Computed values

r2SCAN gives PdTiZn6 (Amm2, no. 38) a unit cell volume of 229.3 Å³ and a number of formula units Z of 2. r2SCAN predicts that AgFHg4O4 (C2/c, no. 15) has a unit cell volume of 652.0 Å³ and a number of atoms in the cell of 40. PBE+U predicts that Bi2Co2LaO7 (Cmc2_1, no. 36) has a unit cell volume of 660.0 Å³, a number of formula units Z of 4 and a volume per atom of 13.75 Å³. r2SCAN predicts that Al2NbZn (I4/mmm, no. 139) has a unit cell volume of 246.4 Å³ and a number of formula units Z of 4. LDA predicts that AlO4P (P2_1, no. 4) has a unit cell volume of 179.6 Å³, a number of formula units Z of 2 and a volume per atom of 14.97 Å³. r2SCAN+D3(BJ) gives BiSSbTe2 (R3m, no. 160) a unit cell volume (hexagonal axes) of 917.1 Å³ and a number of atoms in the cell of 30. r2SCAN+rVV10 gives Co2PtRh (I-4m2, no. 119) a unit cell volume (8 atoms) of 103.0 Å³. SevenNet-0 (machine-learned potential) gives AlBa3O7P (P6_3mc, no. 186) a unit cell volume (Z = 2) of 440.7 Å³.